First-principles data

crystal, symmetry, functional, remark, result
orthorhombic VO2, "Pnma, #62", PBEsol+U, -, total spin moment 1.00 μB/formula unit
double perovskite BiYBa2O6, "Fm-3m, #225", HSE, -, net moment m per formula unit 0.00 Bohr magnetons
scheelite-type W2NdNaO8, "I-4, #82", HSE, 4f moments left out, total spin moment 0.00 μB/formula unit
cubic SnBa3CsCl3, "Pm-3m, #221", HSEsol, -, net moment per formula unit 0.00 μB